Calculated properties

Compound & Symmetry & Case & Functional & Remark & Result \\
\hline
K$_3$Ag$_3$Sb$_2$ & R$\bar{3}$m, No. 166 & - & r2SCAN & - & density 4.566 g/cm³; mean NN distance 3.081 Å; lattice constant a 6.153 Å; length of lattice vector c 22.78 Å; mean radius of the first coordination shell around the potassium site 3.848 Å \\
rock-salt PbTe & Fm$\bar{3}$m, No. 225 & tellurium monovacancy, in the growth limit that most favours this defect & r2SCAN+rVV10 with HSE06 band edges & further charges may be stable & formation energy at the VBM for charge state +2 -0.05 eV; formation energy at the VBM for charge state +1 0.78 eV; formation energy at the VBM for charge state 0 1.50 eV \\
C$_2$H$_7$GdO$_8$S & P$\bar{1}$, No. 2 & - & r2SCAN+rVV10 & - & in-plane conduction-band effective mass 43 m_0; electron effective mass for density of states calculations 18 m_0; conduction band effective density of states N$_c$ at room temperature 1.9e+21 cm⁻³; ΔE to next CB (same spin) 0.00 eV; separation between the spin-up and spin-down conduction band minima 0.68 eV; hole effective mass 24 m_0 \\
Ti$_5$Nb$_4$Al & P4/mmm, No. 123 & - & PET-OMAD-S (machine-learned potential) & without LO-TO splitting & ω$_{max}$(Γ) 288 1/cm \\
Y$_3$Co$_4$Ga$_2$ & C2/m, No. 12 & - & r2SCAN & - & magnetic moment per atom 0.61 μB/atom \\
ScRuSn & I4/mmm, No. 139 & - & r2SCAN & - & absolute value of the nuclear quadrupole coupling constant of ruthenium 52.4 MHz; frequency of the uppermost Ru NQR line 15.5 MHz; electric field gradient V$_{zz}$ at Sn -1.49 ×10²¹ V/m²; electric field gradient asymmetry η at the tin nucleus 0.00 \\
skutterudite Ru$_{4}$CeP$_{12}$ & - & - & r2SCANh & - & formation energy per atom -0.83 eV/atom \\
hexagonal BN(0001)/rhombohedral Sr$_2$NBr(10$\bar{1}$4) junction & - & - & r2SCAN+rVV10 & - & interfacial work of separation 0.33 J/m^2; minimum interfacial distance 3.17 Å; potential step due to the interface dipole -0.38 eV \\